First-principles data

CsPo2Sb [P2_1/c]
functional: r2SCAN+rVV10
energy above the hull (EAH): 20 meV per atom
E_coh: 2.62 eV/atom
calculated density: 6.45 g cm⁻³
SOC-corrected formation energy: -0.458 eV/atom

BaSr2Al2As4 [C2/m]
functional: r2SCAN+rVV10 shifted to the HSE06 gap
refractive index along the b axis at 589 nm: 3.18
n (λ = 589 nm, E at 7° to c): 3.34
refractive index at 589 nm for light polarized almost perpendicular to the bc plane: 3.45

Al3PtY [I4mm]
functional: r2SCAN
interband imaginary permittivity ε″ at 0.5 eV: 43
interband imaginary permittivity ε″ at 0.75 eV: 60
interband imaginary permittivity ε″ at 1 eV: 32
interband imaginary permittivity ε″ at 1.25 eV: 21
interband imaginary permittivity ε″ at 1.5 eV: 20
interband imaginary permittivity ε″ at 2 eV: 21

CoIrMn2Ni5 [Cm]
functional: r2SCAN
volume per atom: 11.8 Å^3/atom

Fe3Ir [P4/mmm], (110) surface, ending in FeIr over 2 Fe
functional: r2SCAN
electron work function: 4.34 eV

KNbO6W [F-43m]
functional: r2SCAN+U
volume per atom: 13.2 Å^3/atom

antifluorite magnesium silicide
functional: WC
lowest zone-center optical phonon frequency (negative if imaginary): 259.5 cm-1

Mo4Nd2O15 [P-1]
functional: r2SCAN shifted to the HSE06 gap
n_∞: 2.02
ε_∞: 4.08
n at 589 nm: 2.07
birefringence in the long-wavelength limit: 0.053
birefringence Δn at 589 nm: 0.055
V_d: 27

antimony pentoxide [C2/c]
functional: r2SCAN + SOC
remark: The undoped crystal's own electrons and holes change the coefficient by 10 μV/K or more up to 10¹⁸ per cm³ at 900 K, and the second set's often at heavier doping and lower temperature too. Those values hang on the gap, and on giving electrons and holes the same relaxation time. r2SCAN usually makes a gap too narrow. HSE06 gives these bands a gap of 2.34 eV
electrical conductivity per relaxation time σ/τ of the undoped material in its most conductive direction at 900 K: 0.0043 ×10¹⁸ per Ω m s
intrinsic conductivity per relaxation time σ/τ at 900 K along the second most conductive axis: 0.0041 ×10¹⁸ per Ω m s
electrical conductivity divided by relaxation time (undoped, third-best conducting axis, 900 K): 0.0037 ×10¹⁸ per Ω m s

Nb4VW5 [P4/mmm]
functional: r2SCAN
ε′(633 nm): -3.7
imaginary dielectric function ε_2(633 nm): 21

AlCu [Pmma]
functional: r2SCAN
resistivity × MFP, worst axis: 18.3 ×10⁻¹⁶ Ω m²

BaO6PdTe [P312]
functional: r2SCAN + SOC
spin-splitting energy ΔE (VB): 100 meV
CB spin splitting: 10 meV

F4H2Sr [Fddd]
functional: r2SCAN
shortest H–F bond length: 1.14 angstrom
shortest Sr–F bond length: 2.50 angstrom

In2Si2O7 [C2/m], interstitial O
functional: r2SCAN with HSE06 band edges
zero-phonon line for hole capture in charge state -2: 2.59 eV
Franck–Condon relaxation energy on hole trapping by the -2 charge state: 1.10 eV
peak photon energy emitted if hole capture by the -2 charge state is radiative: 1.49 eV

Fe4MgRh5 [P4/mmm]
functional: r2SCAN
heat of formation: -0.32 eV/atom

indium sulfide [Pbam]
functional: r2SCAN+rVV10 shifted to the HSE06 gap
refractive index n_a at 589 nm: 2.75
refractive index along the b axis at 589 nm: 2.78
index of refraction along c at a wavelength of 589 nm: 2.73
measured: In2S3 (γ, P-3m1): refractive index 3.06 (300 K, As-doped)

Ba3KO6Rh [R-3c]
functional: r2SCAN shifted to the HSE06 gap
n_∞: 2.50
ε_∞: 6.25
n at 589 nm: 2.21
birefringence in the long-wavelength limit: 0.224
birefringence Δn at 589 nm: 0.310
threshold energy for direct absorption of 1 per micrometer: 1.33 eV

Cd4HgS4Te [Imm2], +2% biaxial strain in the (001) plane
functional: PET-OMat-S (machine-learned potential)
lowest zone-center optical phonon frequency (negative if imaginary): 28.53 cm-1

Tb3ONSe2 [C2/m]
functional: r2SCAN
volume per atom: 21.0 Å^3/atom

Nb3Te5 [P1]
functional: r2SCAN+rVV10
4d-projected electron count per Nb site in the occupied bands: 4.4
centroid of the occupied Nb 4d PDOS (E_F = 0): -2.58 eV
5s-projected electron count per Te site in the occupied bands: 1.7
centroid of the occupied Te 5s PDOS (E_F = 0): -11.80 eV
5p-projected electron count per Te site in the occupied bands: 4.2
centroid of the occupied Te 5p PDOS (E_F = 0): -3.51 eV

Ba2Cu3GaSn4 [P-4m2]
functional: r2SCAN
ω_p: 4.34 eV
square root of the mean-square Fermi velocity: 6.90 ×10⁵ m/s
ρ_0 × λ: 19.1 ×10⁻¹⁶ Ω m²
plasma frequency along the direction where it is lowest: 2.57 eV
maximum plasma energy ħω_p: 5.00 eV
ρ_0λ along the best axis: 14.7 ×10⁻¹⁶ Ω m²

Ti2Ag [I4/mmm], -1.5% uniaxial strain along [001]
functional: EAM (force field)
lowest zone-center optical phonon frequency (negative if imaginary): 116.3 cm-1

SrPd3Ga4 [P4/mmm]
functional: r2SCAN
DOS at the Fermi level: 0.40 per eV per atom

Cs3O3Sb [P2_13], at 300 K
functional: r2SCAN+rVV10
cutoff frequency for 50% of the phonon heat transport in 100 nm grains: 23 cm-1
cutoff frequency for 90% of the phonon heat transport in 100 nm grains: 62 cm-1